- F6 K2 Na1 Ti1 (space group Fm-3m): DFT-PBE net magnetization 0.10 Bohr magnetons per atom
- Br2 Ge2 Se1 (space group Cm): r2SCAN+rVV10 net magnetization 0.00 Bohr magnetons per atom
- Eu1 P1 Se3 (space group P2_1/c): DFT-PBE net magnetization 1.40 Bohr magnetons per atom
- Cu2 O12 S3 (space group R-3): DFT-r2SCAN net magnetization 0.24 Bohr magnetons per atom
- rubidium metaarsenite (space group Pbcm): DFT-r2SCAN net magnetization 0.00 Bohr magnetons per atom
- Ag1 Cl6 Hg1 Na2 (space group P2_1/c): r2SCAN+rVV10 net magnetization 0.00 Bohr magnetons per atom
- Co1 Ta3 (space group Pm-3n): r2SCAN+rVV10 net magnetization 0.10 Bohr magnetons per atom
- Nb2 O7 Te1 (space group P2_1/c): r2SCAN+D4 net magnetization 0.00 Bohr magnetons per atom
- Pd1 Tl2 (space group Fm-3m): DFT-r2SCAN net magnetization 0.00 Bohr magnetons per atom
- sodium tantalate (space group R3c): DFT-r2SCAN net magnetization 0.00 Bohr magnetons per atom
- F2 Li1 Na1 (space group R3m): r2SCAN+rVV10 net magnetization 0.00 Bohr magnetons per atom
- Lu2Sc2ReNi3 (space group Pn-3m): DFT-r2SCAN net magnetization 0.00 Bohr magnetons per atom
- double perovskite Sr2CaUO6: DFT-r2SCAN net magnetization 0.00 Bohr magnetons per atom
- Ba1 Ga3 Mg1 (space group I-4m2): r2SCAN+rVV10 net magnetization 0.00 Bohr magnetons per atom
- Ge1 La1 Os2 Si1 (space group I4mm): r2SCAN+rVV10 net magnetization 0.00 Bohr magnetons per atom
- SrPtSi (space group P-6m2): DFT-r2SCAN net magnetization 0.00 Bohr magnetons per atom